DFT results

Within PBEsol+D3(BJ), BaBiAsO6 [P312] (remark: doubtful) is found to have a hole mass (harmonic mean over directions) of 2.910 m_e. orthorhombic K1 La1 Pa1 S4 [#74] was studied in r2SCAN+rVV10, where its electron density of states mass equals 1.2 m_e, its effective density of conduction states at 300 K equals 3.1e+19 per cm³, its distance to the next conduction band of its spin equals 0.00 eV, its distance to the conduction bottom of the other spin equals 0.16 eV, its hole mass equals 25 m_e and its hole density of states mass equals 7.4 m_e. Within WC, rhombohedral Ca2 Pd3 Si1 [#166] is found to have an energy of formation of -0.86 eV/atom. Within r²SCAN, tetragonal F1 Pr1 Se1 [#129] is found to have an electron mass (in the ab plane) of 0.30 m_e and an electron mass (along c) of 1.0 m_e. orthorhombic Cr1 Cu1 Ge1 S4 [#74] was studied in r²SCAN, where its vibrational free energy (50 K) equals 44 meV/atom, its vibrational free energy (100 K) equals 42 meV/atom, its vibrational free energy (200 K) equals 29 meV/atom, its vibrational free energy (298 K) equals 7 meV/atom, its vibrational free energy (600 K) equals -101 meV/atom and its vibrational free energy (1000 K) equals -304 meV/atom. The (100) surface of Sr2Mn2SnO8 [C2/m] (ending in Sr over 4 O, from the bulk band edges) was studied in HSE, where its surface electron affinity equals 0.16 eV. Within r2SCAN+rVV10, a monoclinic HfSe$_3$(001)/tetragonal NiSi$_3$P$_4$(102) stack is found to have a work of separation of 0.16 J/m², a shortest distance across of 2.55 Å and an interface dipole of -0.30 eV. Within HSE, monoclinic Hg1 Mg1 Se3 Te1 Zn2 [#8] (biaxial ε$_∥$ = +3%, (001) plane) is found to have a calculated smallest direct gap of 1.686 eV, a hole mass (harmonic mean over directions) of 0.314 m_e, an energy relative to the unstrained cell of 7.903 meV/atom and a mean in-plane stress, positive in tension of 1.594 GPa.